Simulation summary

Calculations on SrLa2Mg3Sb2O12 (P1, No. 1) with r²SCANh yield a conventional cell volume of 243.8 Å³, a number of formula units Z of 1 and a volume per atom of 12.19 Å³.

Calculations on SmMg2Cu9 (P63/mmc) with DFT-r2SCAN yield a unit cell volume of 345.4 Å³, a number of formula units Z of 2 and a volume per atom of 14.39 Å³.